Calculated properties

## Ge1 Ir1 Yb1 in Pnma
r2SCAN results
Fermi-level DOS projected onto Yb 5d orbitals (per eV per Yb atom): 0.33
Fermi-level DOS projected onto Yb 4f orbitals (per eV per Yb atom): 3.60
Fermi-level DOS projected onto Ir 5d orbitals (per eV per Ir atom): 0.39
Fermi-level DOS projected onto Ge 4s orbitals (per eV per Ge atom): 0.023
Fermi-level DOS projected onto Ge 4p orbitals (per eV per Ge atom): 0.30